compound, symmetry, theory, direction-averaged hole mass mh (harmonic mean) [m0]
ceria (CeO₂), "Fm3̄m, no. 225", mBJ, 1.615